First-principles data

When Al2As3In2P [Cm, monoclinic] is calculated with PBEsol, the cell volume V is 395.0 Å³ and the number of atoms in the cell is 16.

When NaAg3TiSe4 [P-43m] is calculated with PBEsol, the unit cell volume (9 atoms) is 232.9 Å³.

When F6InPbTl [Imma, orthorhombic] is calculated with r2SCAN, the unit cell volume is 661.7 Å³ and the number of atoms in the cell is 36.

We ran MACE-MPA-0 (machine-learned potential) on Ag2Mn [Pnma, orthorhombic] and found that its unit cell volume (12 atoms) is 205.6 Å³ and its volume per atom is 17.13 Å³.